Simulation summary

According to PET-OMat-S (machine-learned potential), InAgCu2Ba (space group I4mm, #107) has a volume of the unit cell of 236.7 Å³ and a number of atoms in the cell of 10. At the HSE06 level, ZnSn2O3 (space group C2/m, #12) shows a volume of the unit cell of 409.1 Å³ and a number of atoms in the cell of 24. According to PBEsol, AgMgCl3 (space group R-3, #148) has a volume of the unit cell (hexagonal axes, 30 atoms) of 647.3 Å³. According to r²SCAN, ZrPd6In (space group Fm-3m) has a volume of the unit cell of 510.7 Å³ and a number of formula units Z of 4. According to r2SCAN+U, MnBe2O3 (space group Cmc21, #36) has a volume of the unit cell (Z = 4) of 205.0 Å³. According to PET-MAD-S 1.6 (machine-learned potential), TaYGe (space group I4/mmm, #139) has a volume of the unit cell of 255.5 Å³ and a number of formula units Z of 4. At the r2SCAN+rVV10 level, La3S4Br (space group Pnma) shows a volume of the unit cell of 826.2 Å³, a number of formula units Z of 4 and a volume per atom of 25.82 Å³. At the PET-OMAD-S (machine-learned potential) level, TiHf (space group Pmm2) shows a volume of the unit cell (6 atoms) of 114.8 Å³ and a volume per atom of 19.13 Å³. At the PBEsol level, CdMg3S4 (space group P-43m, #215) shows a volume of the unit cell of 184.4 Å³, a number of atoms in the cell of 8 and a volume per atom of 23.05 Å³. According to r²SCAN, Ni6Ce3Si2 (space group Im-3m, #229) has a volume of the unit cell of 674.5 Å³ and a number of formula units Z of 4. At the r2SCAN+rVV10 level, BiBa2Sb2 (space group Immm, #71) shows a volume of the unit cell (Z = 2) of 365.7 Å³. According to PBEsol, SnAu6Ag2 (space group Imm2, #44) has a volume of the unit cell (Z = 2) of 314.8 Å³. At the r2SCAN+rVV10 level, C15H15FN2O2 (space group P-1, #2) shows a volume of the unit cell of 630.0 Å³ and a number of formula units Z of 2. According to PBEsol, GaCo4Mn2Ge (space group R-3m, #166) has a volume of the unit cell (hexagonal axes) of 269.3 Å³ and a number of formula units Z of 3. According to HSE06, AgPbO2 (space group P4/mmm, #123) has a volume of the unit cell (Z = 1) of 61.10 Å³. At the r2SCAN+U level, Cr2FeKO8 (space group C2/m, #12) shows a volume of the unit cell (24 atoms) of 363.4 Å³.